formula	symmetry	theory	linear specific heat coefficient γ [mJ/(mol K²)]
orthorhombic FeZn₂	#62	PBEsol+DMFT	40.17